DFT results

r2SCAN run on SrMn2S4 (#43) finished: mean field temperature = 193 K, Curie Weiss temperature = -261 K, magnon bandwidth = 26 meV, fastest magnon speed = 9.6 km/s
r2SCAN run on Ca4CoNi2C5 (#12) finished: mean field temperature = 684 K, Curie Weiss temperature = -744 K
r2SCAN+rVV10 run on Bi2PdF8 (#12) finished: mean field temperature = 160 K, Curie Weiss temperature = -165 K, magnon bandwidth = 42 meV, fastest magnon speed = 23 km/s
r2SCAN+U run on La3VO5(OH)3 (#11) finished: mean field temperature = 1.9 K, Curie Weiss temperature = 1.9 K